Calculated properties

## tetragonal ZrSiSe(001)/tetragonal ZrO2(001) contact
r2SCAN+rVV10 with HSE06 band edges results
remark: this method failed a lab check: a barrier's change between two metals on one substrate
electron barrier: 1.29 eV
hole barrier: 4.40 eV